Calculated properties

Crystal	Space group	Functional	Remark	Result
monoclinic ScCa₂LiSe₄	P2/m	DFT-r2SCAN	-	energy above hull (E_hull) 58 meV per atom; cohesive energy Ec 4.50 eV atom⁻¹; ρ 4.01 g/cm3
triclinic Ru₇Ca₂O₁₈	P1̄	DFT-r2SCAN	-	energy above hull (E_hull) 48 meV per atom; cohesive energy Ec 5.13 eV atom⁻¹; ρ 5.75 g/cm3
monoclinic YTlNaCl₅	C2/c	r²SCAN+rVV10	-	energy above hull (E_hull) 68 meV per atom; cohesive energy Ec 3.95 eV atom⁻¹; ρ 3.46 g/cm3; ΔHf (incl. SOC) -2.130 eV atom⁻¹
monoclinic VHfCa₂O₆	P2₁/c	r²SCAN+U	-	energy above hull (E_hull) 26 meV per atom; ρ 5.74 g/cm3; ΔHf (incl. SOC) -3.317 eV atom⁻¹
monoclinic C₈H₁₂O₆P₂	P2₁/c	r²SCAN+rVV10	-	energy above hull (E_hull) 65 meV per atom; cohesive energy Ec 4.80 eV atom⁻¹; ρ 1.70 g/cm3
trigonal Bi₂CeLi₂Na	P3̄m1	r²SCAN+rVV10	-	energy above hull (E_hull) 0.0 meV per atom; cohesive energy Ec 3.11 eV atom⁻¹; ρ 6.52 g/cm3; ΔHf (incl. SOC) -0.790 eV atom⁻¹
orthorhombic SnCoCdO₄	Imma	r²SCAN+U	-	energy above hull (E_hull) 0.0 meV per atom; ρ 6.56 g/cm3; ΔHf (incl. SOC) -1.601 eV atom⁻¹
monoclinic ReCsCl₂F₆	P2₁/c	DFT-r2SCAN	-	energy above hull (E_hull) 51 meV per atom; cohesive energy Ec 3.71 eV atom⁻¹; ρ 3.97 g/cm3; ΔHf (incl. SOC) -2.102 eV atom⁻¹
triclinic PaCsH₂Br₈	P1̄	r²SCAN+rVV10	-	energy above hull (E_hull) 8 meV per atom; cohesive energy Ec 3.29 eV atom⁻¹; ρ 4.45 g/cm3; ΔHf (incl. SOC) -1.279 eV atom⁻¹
cubic Cs₂B₁₂H₁₂	Fm3̄	DFT-r2SCAN	-	energy above hull (E_hull) 0.0 meV per atom; cohesive energy Ec 4.42 eV atom⁻¹; ρ 1.89 g/cm3
triclinic C₁₂H₁₀O₁₆Tb₂	P1̄	r²SCAN+rVV10	4f levels left out	energy above hull (E_hull) 86 meV per atom; ρ 3.07 g/cm3
cubic perovskite MgCsF₃	-	DFT-r2SCAN	-	energy above hull (E_hull) 48 meV per atom; cohesive energy Ec 4.46 eV atom⁻¹; ρ 4.82 g/cm3